DFT results

| Crystal | Space group | Case | Functional | Result |
|---|---|---|---|---|
| Rh$_6$Ir$_2$Cu | C2/m | - | r²SCAN | imaginary dielectric function ε$_2$ (interband only) at 0.5 eV 277; imaginary dielectric function ε$_2$ (interband only) at 0.75 eV 192; imaginary dielectric function ε$_2$ (interband only) at 1 eV 119; imaginary dielectric function ε$_2$ (interband only) at 1.25 eV 76; imaginary dielectric function ε$_2$ (interband only) at 1.5 eV 56; imaginary dielectric function ε$_2$ (interband only) at 2 eV 33 |
| ScSb5Se6Te3 | Cm | sheet, 1 layer | HSE06+D3 | avg. NN distance r$_{NN}$ 2.808 Å; vertical height h between the lowest and highest atoms 6.985 Å; lattice parameter a 4.044 Å; b lattice parameter 21.14 Å |